Simulation summary

We ran r2SCAN meta-GGA on triclinic FeCr3S6 [#2] and found that its volume of the conventional unit cell is 363.8 Å³, its number of formula units Z is 2 and its volume per atom is 18.19 Å³.
We ran r2SCAN meta-GGA on rhombohedral Y2Bi12HfOsO24 [#148] and found that its volume of the conventional unit cell (hexagonal axes) is 2035 Å³, its number of atoms in the cell is 120 and its volume per atom is 16.96 Å³.
We ran rVV10 on monoclinic WTlOBr4 [#12] and found that its volume of the conventional unit cell (14 atoms) is 371.7 Å³ and its volume per atom is 26.55 Å³.
When cubic Sn3Bi2 [#224] is calculated with DFT-LDA, the volume of the conventional unit cell is 363.5 Å³, the number of atoms in the cell is 10 and the volume per atom is 36.35 Å³.
When 4H-Ge is calculated with PET-MAD-S 1.6 (machine-learned potential), the volume of the conventional unit cell is 184.2 Å³, the number of atoms in the cell is 8 and the volume per atom is 23.02 Å³.
When orthorhombic LaNi2Al3 [#63] is calculated with r2SCAN meta-GGA, the volume of the conventional unit cell is 404.2 Å³ and the number of formula units Z is 4.
When TaSn2 [I4/mcm] is calculated with PET-OMat-S (machine-learned potential), the volume of the conventional unit cell is 274.3 Å³ and the number of atoms in the cell is 12.
When cubic WPtAgAl [#216] is calculated with DFT (PBEsol), the volume of the conventional unit cell is 243.4 Å³ and the number of atoms in the cell is 16.
When hexagonal ThMg2 [#191] is calculated with r2SCAN meta-GGA, the volume of the conventional unit cell is 80.19 Å³ and the number of formula units Z is 1.
When tetragonal ZrHfCu [#123] is calculated with r2SCAN meta-GGA, the volume of the conventional unit cell is 113.3 Å³, the number of atoms in the cell is 6 and the volume per atom is 18.88 Å³.
We ran LAK on tetragonal LaAg2InO2Se2 [#99] and found that its volume of the conventional unit cell (Z = 1) is 161.9 Å³ and its volume per atom is 20.24 Å³.
We ran r2SCAN+U on monoclinic BiV2O5 [#14] and found that its volume of the conventional unit cell is 387.2 Å³ and its number of formula units Z is 4.
When hexagonal K2AgAuTe2 [#187] is calculated with r2SCAN meta-GGA, the volume of the conventional unit cell is 189.6 Å³ and the number of atoms in the cell is 6.
We ran r2SCAN+rVV10 on rhombohedral ZnAl3HfN5 [#160] and found that its volume of the conventional unit cell (hexagonal axes) is 668.4 Å³, its number of atoms in the cell is 60 and its volume per atom is 11.14 Å³.
We ran PET-OMat-S (machine-learned potential) on Ag2PbSnO4 [P-6m2] and found that its volume of the conventional unit cell (Z = 1) is 139.2 Å³.
When trigonal Sr2GeSe3 [#164] is calculated with r2SCAN meta-GGA, the volume of the conventional unit cell is 169.1 Å³, the number of atoms in the cell is 6 and the volume per atom is 28.18 Å³.
We ran SCAN on wurtzite BeTe [P63mc] and found that its volume of the conventional unit cell (4 atoms) is 89.79 Å³.
When wurtzite GaP [P63mc] is calculated with DFT (PBE), the volume of the conventional unit cell is 83.36 Å³, the number of atoms in the cell is 4 and the volume per atom is 20.84 Å³.
When monoclinic NiMnO(AsO4) [#15] is calculated with r2SCAN meta-GGA, the volume of the conventional unit cell is 375.0 Å³ and the number of formula units Z is 4.
We ran PET-OMAD-S (machine-learned potential) on tetragonal TaP [#109] and found that its volume of the conventional unit cell (8 atoms) is 123.6 Å³.
We ran r2SCAN+rVV10 on monoclinic PbMgGe2O6 [#15] and found that its volume of the conventional unit cell (40 atoms) is 504.8 Å³.
We ran r2SCAN meta-GGA on barite (BaSO4) and found that its volume of the conventional unit cell (Z = 4) is 348.5 Å³.
When hexagonal CaMgGa [#189] is calculated with r2SCAN meta-GGA, the volume of the conventional unit cell is 216.9 Å³ and the number of atoms in the cell is 9.
When tetragonal Zr5Zn [#123] is calculated with PET-MAD-S 1.6 (machine-learned potential), the volume of the conventional unit cell is 131.3 Å³ and the number of atoms in the cell is 6.